First-principles data

rhombohedral ordered Sn0.2Ge0.8 in R3m, rhombohedral, ε_[0001] = +1.6%, uniaxial | MS1 | mean density of states in a window of roughly ±0.2 eV centred on E_F 0.044 states/eV per atom